Simulation summary

GaAs/ZnSe$_{0.75}$Te$_{0.25}$ heterojunction (substrate: GaAs(110)) / HSE06+SOC (remark: this method failed a lab check: barrier for electrons) / conduction band step from GaAs to ZnSe$_{0.75}$Te$_{0.25}$: 0.168 eV